DFT results

* Cu5SnAs (copper tin arsenide) (#123): DFT-r2SCAN free-carrier plasma energy without interband screening 5.86 eV, smallest principal Drude plasma energy ħω_p 5.66 eV, energy of the lowest plasmon mode 14.81 eV, absorptance averaged over the solar spectrum in the opaque limit 40 %, daylight transmittance of a 10 nm film 31 %, hyperbolic window width 0.00 eV
* Br8H2RbSb (#2): r2SCAN+rVV10 V_zz at the Rb nucleus -4.36 ×10²¹ V/m², Rb quadrupolar asymmetry parameter η_Q 0.68, magnitude of e²qQ/h at the Rb site 14.1 MHz, highest pure quadrupole resonance frequency of rubidium 7.56 MHz, V_zz at the Sb nucleus 2.72 ×10²¹ V/m², Sb quadrupolar asymmetry parameter η_Q 0.52
* Fr2MoO2S2 (#15): r2SCAN+rVV10 V_zz at the O nucleus -1.82 ×10²¹ V/m², O quadrupolar asymmetry parameter η_Q 0.09, magnitude of e²qQ/h at the O site 1.13 MHz, highest pure quadrupole resonance frequency of oxygen 0.338 MHz, V_zz at the S nucleus 3.22 ×10²¹ V/m², S quadrupolar asymmetry parameter η_Q 0.81
* Cu2CdSnTe3S (Cm), (010) surface, ending in Cu over 2 Te, from the bulk band edges: r2SCAN+rVV10 valence band maximum below the vacuum level 5.28 eV
* ZnBe3Se4 (zinc beryllium selenide) (#31), (110) face: DFT-r2SCAN E_surf 0.45 J/m^2
* Rh5PdPt6 intermetallic (#71): DFT-r2SCAN site-resolved magnetic moment (Pd) 0.26 μ_B
* O7ScSi2Y (#5): DFT-r2SCAN Fröhlich α (electrons) 4.11, E_b (electron polaron) 336 meV, m*_pol (electron) 5.5 mₑ, average LO phonon energy 77 meV
* MgS (magnesium sulfide), magnesium vacancy (Vac_Mg) diffusion, rock-salt, 2- charge state: RPA+ on HSE06's orbitals (remark: not checked against measurements) barrier height for a single migration step of 3.68 Å (shortest jump length) 1.20 eV
* Mo2Co3 intermetallic (#156), P = 12 GPa: DFT-PBEsol atomic volume 11.9 Å3/atom
* Ce2ZrSe5 (Pnma): r2SCAN shifted to the HSE06 gap computed absorption onset energy minus bandgap 0.13 eV, energy at which direct absorption first reaches 10 per micrometre 2.66 eV, direct-transition absorption coefficient α(589 nm) 2.0 per μm, η_max of an ideal 0.5 μm thick solar cell (direct transitions only) 28.5 %
* AsGeSe (#12), antimony dopant on a selenium site, at the chemical potential limit most favorable to the defect: r2SCAN+rVV10 with HSE06 band edges defect formation energy with E_F halfway between the VBM and CBM 0.83 eV
* ordered PbS0.25Se0.5Te0.25 (#121): optB88-vdW computed direct band gap 0.543 eV
* Ni3Pt2 intermetallic (#43): r2SCAN with spin–orbit coupling orbital moment of Pt for a-axis magnetisation 0.094 μ_B, m_orb(Pt) for M ∥ c 0.105 μ_B
* Ca3MgPSbI2 (Pm): DFT-PBEsol bulk elastic modulus 30 GPa
* Ca2PdGe (calcium palladium germanide) (#38): DFT-r2SCAN bulk elastic modulus 46 GPa
* Ag2MoO4 (Fd-3m): DFT-r2SCAN highest pure quadrupole resonance frequency of oxygen 0.536 MHz
* Ti2Fe2Zn intermetallic (#71): DFT-r2SCAN wavelength of the dip in reflectivity 480 nm, reflectance R(λ_dip) 52 %
* cubic TaN(100)/tetragonal TaMoN(001) stack: r2SCAN+rVV10 work of separation W_sep 3.53 J/m^2, minimum atom–atom distance between film and substrate 2.24 Å, V_CPD 0.396 eV
* FeCo4 intermetallic (#164), (0001) face, 20.2 Å thick film: DFT-r2SCAN electronic density of states near the Fermi level (within about 0.2 eV) 0.777 states/eV per atom, spin polarisation near the Fermi level -67.65 %, maximum spin magnetic moment on a single atom 2.854 μ_B
* Hf6O (hafnium oxide) (#162): DFT-r2SCAN (remark: metallic, and in good metals electrons carry most of the heat) B/G ratio 1.72, v_l 4.26 km/s, v_t 2.44 km/s, mean acoustic wave velocity 2.71 km/s, characteristic Debye temperature Θ 300 K, minimum lattice thermal conductivity 0.70 W/(m K)
* InRhPuO6 (indium rhodium plutonium oxide) (#163): r2SCAN+U average Bader charge of In 2.05 e, average Bader charge of Rh 1.48 e, average Bader charge of Pu 2.62 e, average Bader charge of O -1.02 e
* GdZr2F11 (gadolinium zirconium fluoride) (#72): DFT-r2SCAN magnetic polarization J 0.39 T
* IrNb9Se20 (iridium niobium selenide) (#2): r2SCAN+rVV10 computed E_g 0.00 eV
* Br2ClINb(20-3) surface (#12): r2SCAN+rVV10 E_surf 0.14 J/m^2